Q: What does PBE+D3(BJ) give for monoclinic Pt<sub>5</sub>S<sub>3</sub>Se<sub>7</sub> (space group No. 8)?
A: The conventional cell volume is 572.3 Å³ and the number of formula units Z is 2.

Task: estimate the PBEsol result for orthorhombic ZrTi<sub>3</sub>O<sub>8</sub> (space group No. 21).
Answer: conventional cell volume 289.5 Å³ and number of formula units Z 2

Q: What does SevenNet-l3i5 (machine-learned potential) give for orthorhombic CoPdPAs (space group No. 25) (remark: doubtful: it relaxed to a cell whose proportions differ from the given one's by over 8%)?
A: The conventional cell volume (Z = 2) is 118.1 Å³ and the volume per atom is 14.76 Å³.

Task: estimate the PET-OMat-S (machine-learned potential) result for Zr5Al (space group Cmmm).
Answer: volume of the unit cell (Z = 2) 261.9 Å³

Task: estimate the PBE+U result for tetragonal Mg<sub>2</sub>VF<sub>8</sub> (space group No. 121).
Answer: cell volume (Z = 2) 235.2 Å³

Task: estimate the r²SCAN+rVV10 result for CoRh4Ti5 (space group P4/mmm).
Answer: cell volume V 142.5 Å³ and number of atoms in the cell 10

Task: estimate the r²SCAN+SOC result for tetragonal Ir<sub>2</sub>ZnGe (space group No. 123).
Answer: unit cell volume (4 atoms) 55.46 Å³

Q: What does PET-OMat-S+D3(BJ) (machine-learned potential) give for trigonal HgGaTeI (space group No. 156)?
A: The volume of the unit cell (Z = 1) is 131.8 Å³.